First-principles data

scandium indium nitride (Sc4In3N7) (space group R-3m), R-3m ordering, 29% unlike pairs by PET-OMAD-S (machine-learned potential) → relative energy vs. the R-3m ordering with 14% heteroatomic pairs 9.803 meV/atom